* BiMg2Sc [P4/mmm]: DFT-r2SCAN DOS at the Fermi level 0.68 per eV per atom
* Sr5Ge4 [Pnma]: DFT-r2SCAN DOS at the Fermi level 0.51 per eV per atom